Calculations on LiTlF<sub>4</sub> (#18) with GGA-PBE yield a cell volume V of 164.9 Å³ and a number of atoms in the cell of 12. Calculations on MgGeSb2 (I-42d) with HSE06 hybrid DFT yield a cell volume V of 500.8 Å³ and a number of atoms in the cell of 16. With rVV10, we obtain for HfZrS<sub>2</sub>Se<sub>2</sub> (#12) a cell volume V of 589.3 Å³ and a number of atoms in the cell of 24. Calculations on Ba<sub>2</sub>PbHfO<sub>6</sub> (#225) with MACE-MPA-0 (machine-learned potential) yield a cell volume V (Z = 4) of 623.1 Å³. With PET-OMAD-S (machine-learned potential), we obtain for La<sub>2</sub>Ag<sub>4</sub>ZnPb (#166) a cell volume V (hexagonal axes, Z = 3) of 542.0 Å³. Calculations on InGaAsSb (P4/mmm) with SCAN yield a cell volume V of 92.91 Å³, a number of formula units Z of 1 and a volume per atom of 23.23 Å³. With rev-vdW-DF2, we obtain for Sn<sub>3</sub>GeO<sub>4</sub> (#8) a cell volume V of 274.8 Å³ and a number of formula units Z of 2. With r2SCAN+rVV10, we obtain for AuNbSe<sub>4</sub> (#12) a cell volume V of 3345 Å³ and a number of formula units Z of 24. Calculations on In<sub>4</sub>As<sub>3</sub>Se (#221) with r2SCAN+rVV10 yield a cell volume V of 183.6 Å³, a number of formula units Z of 1 and a volume per atom of 22.95 Å³. With rev-vdW-DF2, we obtain for orthorhombic SiSe<sub>2</sub> a cell volume V (12 atoms) of 333.1 Å³ and a volume per atom of 27.76 Å³. With SevenNet-0+D3(BJ) (machine-learned potential), we obtain for K<sub>2</sub>TaNbO<sub>6</sub> (#225) a cell volume V (40 atoms) of 520.3 Å³. With rigid-ion Morse (force field), we obtain for ilmenite MgTiO<sub>3</sub> a cell volume V (hexagonal axes) of 317.1 Å³ and a number of atoms in the cell of 30. With PET-MAD-S 1.6 (machine-learned potential), we obtain for Au<sub>7</sub>Cu (#65) (remark: doubtful: it relaxed to a cell whose proportions differ from the given one's by over 8%) a cell volume V (Z = 2) of 273.3 Å³ and a volume per atom of 17.08 Å³. With GGA-PBE, we obtain for CuBe<sub>2</sub>Cr<sub>3</sub>O<sub>12</sub> (#5) a cell volume V (Z = 2) of 534.2 Å³ and a volume per atom of 14.84 Å³. With PET-OMat-S (machine-learned potential), we obtain for TiWO<sub>5</sub> (#31) a cell volume V of 190.0 Å³, a number of atoms in the cell of 14 and a volume per atom of 13.57 Å³. Calculations on In<sub>4</sub>Te<sub>3</sub>S (#6) with MACE-MPA-0+D3(BJ) (machine-learned potential) yield a cell volume V of 267.0 Å³, a number of formula units Z of 1 and a volume per atom of 33.38 Å³.